Compound	Symmetry	System	Method	Remark	Result
Al$_2$CuTi	P4/mmm	-	DFT-LDA	-	lowest optical-branch frequency at the BZ center (negative for an imaginary mode) 163.7 cm^-1
TaCu$_2$AgS$_4$	P$\bar{4}$2m	-	r2SCAN + spin-orbit coupling	-	thermopower of the undoped material at 900 K assuming DOS-proportional scattering 189 μV/K
PdCuSe	C2/m	-	r2SCAN meta-GGA	-	Fermi-level DOS projected onto Cu 3d orbitals (per eV per Cu atom) 0.18; Fermi-level DOS projected onto Pd 4d orbitals (per eV per Pd atom) 0.59; Fermi-level DOS projected onto Se 4p orbitals (per eV per Se atom) 0.61
ordered K$_{0.5}$Na$_{0.5}$YCl$_4$	P2/m	-	r2SCAN+rVV10	-	calculated band gap 4.7 eV
AgAuCl4	C2/c	-1% biaxial strain in the (001) plane	r2SCAN+D3(BJ)	-	strain energy per atom 0.284 meV atom⁻¹; average in-plane stress (σ$_{xx}$ + σ$_{yy}$)/2 (tensile > 0) -0.189 GPa
Mg2Rh3Ga5	C2/c	-	r2SCAN meta-GGA	-	volume per atom 16 Å3/atom
ordered MgSnAs$_{1.5}$P$_{0.5}$	C2	-	r2SCAN meta-GGA	-	lattice thermal conductivity along the a axis at 300 K from the Boltzmann transport equation with r2SCAN 13.45 W/m·K; κ$_L$ along b at 300 K (r2SCAN, phonon BTE) 12.23 W/m·K; κ$_{ph}$ ∥ c (300 K, BTE, r2SCAN) 11.96 W/m·K; phonon MFP at 50% of cumulative κ$_L$ at 300 K from the Boltzmann transport equation with r2SCAN 214.2 nm; isotropic average of the lattice thermal conductivity tensor at 300 K without isotopic disorder (phonon Boltzmann equation, r2SCAN meta-GGA) 13.08 W/m·K; four-phonon scattering rate of heat-carrying phonons normalized to their total rate at 300 K (Boltzmann equation, r2SCAN functional) 8.4 %
Ga$_2$Hg$_2$Sr	P4/nmm	(110) biaxial strain, ε = +2%	r2SCAN meta-GGA	doubtful	density of electronic states g(E) within roughly 0.2 eV on either side of the Fermi level 0.330 states/eV per atom
Rh$_7$Ta	Fm$\bar{3}$m	-	WC	-	density of electronic states g(E) within roughly 0.2 eV on either side of the Fermi level 0.995 states/eV per atom
Cs8SI3Cl3	R-3m	-	r2SCAN+rVV10	-	energy above hull (E$_{hull}$) 71 meV atom⁻¹; cohesive energy per atom 3.02 eV atom⁻¹; crystallographic density D$_x$ 3.39 g/cm³; formation energy E$_f$ calculated with spin–orbit coupling (SOC) -1.837 eV atom⁻¹
R-3m KDyS2(10-11) on Pmn21 Cu3AsS4(110)	-	-	r2SCAN+rVV10 with HSE06 band edges	4f levels left out	valence band offset of KDyS$_2$ with respect to Cu$_3$AsS$_4$ -0.835 eV; conduction band offset of KDyS$_2$ with respect to Cu$_3$AsS$_4$ 1.36 eV
Fe$_2$Mn$_3$SiC	Cmcm	-	r2SCAN meta-GGA	-	ΔE$_f$ -0.1 eV atom⁻¹
Cd$_3$STe$_2$	Imm2	-3% equibiaxial strain in (001), other strain components zero	r2SCAN meta-GGA	-	electron band mass 0.11 m0
Mg2ZnIn8	P4/mmm	-	r2SCAN meta-GGA	-	C11 60.3 GPa; C12 36.4 GPa; C13 38.1 GPa; C33 59.9 GPa; C44 3.5 GPa; C66 12.0 GPa
AlNaK$_2$As$_2$	Ibam	-	PBE0	-	net spin moment 0.0 μB per atom
Tl3Bi3NpSe8	R-3m	-	r2SCAN+rVV10 shifted to the HSE06 gap	-	calculated E$_{onset}$ − E$_g$ 0.50 eV; lowest photon energy with direct absorption coefficient α$_{dir}$ ≥ 10 μm⁻¹ 2.09 eV; optical absorption coefficient for vertical transitions at a wavelength of 589 nm 10 per μm; photovoltaic efficiency limit of a 0.5 μm film from direct optical transitions 19.6 %
wurtzite gallium mononitride	-	nearest-neighbor Sn$_{Ga}$–O$_{N}$ pair	HSE06 hybrid DFT	-	total magnetic moment in charge state +2 0 μB; total magnetic moment in charge state 0 0 μB
Nb$_2$BiKO$_6$	I$\bar{4}$2m	-	vdW-DF-C09	-	ΔE$_f$ -2.4 eV atom⁻¹
AlW$_3$Hf$_2$	R$\bar{3}$m	-	r2SCAN meta-GGA	-	calculated band gap 0.0 eV
bismuth indate (BiInO$_3$)	Pnma	spin polarization neglected	r2SCAN meta-GGA	-	ΔE$_f$ -1.5 eV atom⁻¹
Mn$_2$Ba$_2$Sb$_2$O	P6$_3$/mmc	-	r2SCAN+rVV10	-	pressure coefficient dω/dp of the highest optical phonon 5.4 cm-1/GPa; Grüneisen parameter γ$_i$ of the highest-wavenumber mode 0.44; minimum phonon Gruneisen parameter with a low-frequency cutoff of 50 cm-1 0.44; bulk modulus 49 GPa
Nb2Se9	P-1	F on Se's site, site 2i at 0.23 0.43 0.09	r2SCAN+rVV10 with HSE06 band edges	further charges may be stable	E(−/0) - E$_{VBM}$ 0.60 eV; E$_{CBM}$ - E(−/0) 0.88 eV
Y2Al2Sn	P4/mbm	-	r2SCAN meta-GGA	-	hyperbolic bandwidth 0.00 eV; average interband ε₂ between 800 and 2500 nm 45
C$_2$H$_7$N$_{11}$	P$\bar{1}$	-	r2SCAN+rVV10	-	ΔE$_f$ 0.1 eV atom⁻¹